Task: estimate the r2SCAN + SOC result for Ruddlesden–Popper K3Cd2F7 (I4/mmm).
Answer: valence-band spin splitting 0.00 meV, linear spin-splitting coefficient for holes 0.00 eV Å, conduction-band spin splitting Δc 0.00 meV and k-linear conduction-band spin-splitting coefficient 0.00 eV Å